At the r2SCAN meta-GGA level, wurtzite MgS (space group P6$_{3}$mc) shows a volume of the conventional unit cell of 90.72 Å³, a number of formula units Z of 2 and a volume per atom of 22.68 Å³.
At the DFT (PBE) level, LaCo2B2 (space group I4/mmm) shows a conventional cell volume (10 atoms) of 133.1 Å³.
According to r²SCAN+rVV10, Cs$_{3}$RbTe$_{4}$ (space group P$\bar{6}$m2) has a unit-cell volume of 399.3 Å³ and a number of formula units Z of 1.
At the PET-OMAD-S (machine-learned potential) level, LiCd$_{2}$InTe$_{4}$ (space group I$\bar{4}$2m) shows a unit-cell volume of 532.7 Å³, a number of formula units Z of 2 and a volume per atom of 33.29 Å³.
At the r2SCAN meta-GGA level, Ti2GeO6 (space group Ibam) shows a volume of the conventional unit cell (Z = 4) of 620.3 Å³ and a volume per atom of 17.23 Å³.
According to PET-OMAD-S (machine-learned potential), In$_{2}$AlBN$_{4}$ (space group Cm) has a unit cell volume (16 atoms) of 183.5 Å³ and a volume per atom of 11.47 Å³.
According to AM05, SrBa$_{3}$S$_{4}$ (space group R$\bar{3}$m) has a volume of the conventional unit cell (hexagonal axes, 24 atoms) of 739.5 Å³.
According to SCAN, Mn$_{2}$PtNiSb$_{2}$ (space group P$\bar{6}$2m) has a unit cell volume (18 atoms) of 312.0 Å³.
According to MACE-MPA-0 (machine-learned potential), YNi$_{2}$B$_{2}$C (space group I4/mmm) has a unit cell volume (Z = 2) of 130.1 Å³.
According to vdW-DF-C09, Sr$_{2}$Au$_{2}$PAs (space group P$\bar{6}$m2) has a unit cell volume (6 atoms) of 141.2 Å³.
According to r²SCAN+D3(BJ)+SOC, Cd$_{3}$HgSb$_{4}$As$_{4}$ (space group R3m) has a cell volume (hexagonal axes) of 889.9 Å³ and a number of formula units Z of 3.
According to DFT-LDA, La$_{3}$Sn$_{2}$Ga (space group P$\bar{3}$m1) has a unit cell volume (Z = 1) of 169.8 Å³ and a volume per atom of 28.29 Å³.
According to r2SCAN meta-GGA, Zr$_{2}$NiS$_{4}$ (space group Cm) has a cell volume V (Z = 2) of 271.0 Å³.
According to RPBE, NbN (space group P63mc) has a volume of the unit cell (4 atoms) of 53.64 Å³.
At the DFT (PBE) level, U$_{2}$RhC$_{2}$ (space group I4/mmm) shows a unit-cell volume of 149.9 Å³, a number of atoms in the cell of 10 and a volume per atom of 14.99 Å³.
At the r2SCAN meta-GGA level, Ni$_{6}$Sn$_{2}$Si (space group P$\bar{6}$2m) shows a volume of the unit cell of 118.4 Å³ and a number of formula units Z of 1.